[r²SCAN] ScBiCa2O6 in No. 14: percent change of axes for 1 percent of volume (a) = 0.35, percent change of axes for 1 percent of volume (b) = 0.28, percent change of axes for 1 percent of volume (c) = 0.37
[r²SCAN] CdAg2O4 in No. 88: percent change of axes for 1 percent of volume (a) = 0.37, percent change of axes for 1 percent of volume (c) = 0.27
[r2SCAN+U] V4MgO10 in No. 38: percent change of axes for 1 percent of volume (a) = 0.24, percent change of axes for 1 percent of volume (b) = 0.10, percent change of axes for 1 percent of volume (c) = 0.66